Crystal; Space group; Method; Remark; Result
triclinic C₂₆H₃₂N₄O₈Zn; P-1; r2SCAN+rVV10; -; "main component Vzz of the EFG tensor at Zn 10.6 ×10²¹ V/m²; EFG asymmetry (Zn) 0.24; Zn NQCC (absolute value) 31.4 MHz; highest ν_NQR(Zn) 9.32 MHz"
tetragonal vanadium molybdenum oxide (VMoO₅); P4/n; r2SCAN+U+rVV10; in its own antiferromagnetic order; net spin moment 0.00 μB per atom